{"compound": "tetragonal Mn2RuIr9", "space_group": "P4/mmm, No. 123", "method": "r²SCAN", "DOS(E_F) (with SOC) [per eV per atom]": 0.78, "atomization energy per atom with SOC [eV per atom]": 6.02}